{"compound": "orthorhombic LaAsTe (102) surface", "space_group": "Pnma", "system": "terminated by half a layer of As, with Te beneath, from the bulk band edges", "method": "r²SCAN+rVV10", "surface IP [eV]": 4.66}
{"compound": "delafossite AgAlO2 (01-12) surface", "space_group": "R-3m", "system": "O-terminated, with AgAl beneath, from the bulk band edges", "method": "DFT-HSE06", "surface IP [eV]": 6.19}
{"compound": "trigonal SrSiTeO6 (2-1-12) surface", "space_group": "P312", "method": "DFT-r2SCAN", "surface IP [eV]": 6.54}
{"compound": "MnCr2Se4", "space_group": "C2/m", "system": "(110) surface, ending in Se over Cr, from the bulk band edges", "method": "DFT-r2SCAN", "surface IP [eV]": 5.51}
{"compound": "monoclinic manganese gallium fluoride MnGa2F6 (110) surface", "space_group": "C2/c", "system": "F-terminated, with Ga and F beneath, from the bulk band edges", "method": "DFT-HSE06", "surface IP [eV]": 8.73}
{"compound": "tetragonal CuInSiS4 (112) surface", "space_group": "I-4", "system": "terminated by 2 S, with S beneath, from the bulk band edges", "method": "DFT-HSE06", "surface IP [eV]": 7.11}
{"compound": "hexagonal gold aluminum sulfide AuAlS2 (10-11) surface", "space_group": "P63/mmc", "system": "terminated by half a layer of Al, with S beneath, from the bulk band edges", "method": "DFT-HSE06", "surface IP [eV]": 6.38}
{"compound": "AgPtF5", "space_group": "C2/c", "system": "(13-1) surface, ending in half a plane of F over F, half a plane of F and F, from the bulk band edges", "method": "DFT-HSE06", "surface IP [eV]": 8.68}
{"compound": "monoclinic Cu2Ga2Se3S (110) surface", "space_group": "C2", "system": "Cu-terminated, with Se beneath, from the bulk band edges", "method": "DFT-HSE06", "surface IP [eV]": 5.52}
{"compound": "BaZnP2O7", "space_group": "P-1", "system": "(100) surface, ending in O over O and BaZnO, from the bulk band edges", "method": "DFT-HSE06", "surface IP [eV]": 8.12}
{"compound": "orthorhombic lithium gold sulfide Li3AuS2 (010) surface", "space_group": "Ibam", "system": "Li-terminated, with S beneath, from the bulk band edges", "method": "DFT-r2SCAN", "surface IP [eV]": 4.13}
{"compound": "C14H18O12S2Zn", "space_group": "P-1", "system": "(021) surface, ending in O over 3 H, from the bulk band edges", "method": "DFT-HSE06", "surface IP [eV]": 6.92}